| compound | symmetry | case | theory | result |
|---|---|---|---|---|
| Rh3LuB | Pm-3m | - | r2SCAN | magnetic Curie temperature 62 K; magnetic transition temperature from mean-field theory (MFT) 77 K; Θ_CW 77 K; spin wave (SW) bandwidth W_SW 389 meV |
| Au3Mg3Sr | P63/m | - | r2SCAN | average Bader volume of Sr 18.1 Å³; average Bader volume of Mg 9.7 Å³; average Bader volume of Au 38.1 Å³ |
| TiAuZnAl | Pmmm | - | r2SCAN | number of electrons in occupied 3p states per Al atom 2.7; normalized first moment of the occupied Al 3p projected density of states about E_F -3.47 eV |
| Bi5PdSr8 | I-4 | - | r2SCAN+rVV10 | avg. Bader charge (Sr) 1.35 e; avg. Bader charge (Pd) -1.53 e; avg. Bader charge (Bi) -1.86 e |
| (001)-oriented chalcopyrite magnesium silicon arsenide surface | I-42d | terminated by a half-occupied layer of As, with MgSi beneath, from the bulk band edges | HSE06 | surface ionisation energy 5.74 eV |
| hydroboracite (CaMgB6O8(OH)6·3H2O) | - | - | r2SCAN | K/μ 1.67; v_l 6.32 km s⁻¹; v_t 3.65 km s⁻¹; average sound velocity 4.05 km s⁻¹; characteristic Debye temperature Θ 591 K; minimum lattice thermal conductivity κ_min 1.8 W m-1 K-1 |
| Cs2Hg3I8·H2O | Cm | - | r2SCAN+rVV10 | bulk elastic modulus 12 GPa |
| CsAsH2 | Pmmn | - | r2SCAN+rVV10 | b-axis hole effective mass 0.36 mₑ; effective mass of holes in the a direction 1.1 mₑ; c-axis hole effective mass 2.2 mₑ |